DFT results

Crystal; Space group; Method; Result
InAl4PSb4; I-4, No. 82; r2SCAN; "volume of the conventional unit cell 566.6 Å³; number of formula units Z 2"
TlRhS2; R3m; PBEsol; "unit cell volume (hexagonal axes) 236.1 Å³; number of atoms in the cell 12"
cadmium lanthanum manganese oxide CdLa2MnO6; R-3, No. 148; optPBE-vdW; "unit-cell volume (hexagonal axes) 400.4 Å³; number of atoms in the cell 30; volume per atom 13.35 Å³"
gupeiite (Fe3Si); -; SevenNet-0 (machine-learned potential); volume of the conventional unit cell (16 atoms) 176.1 Å³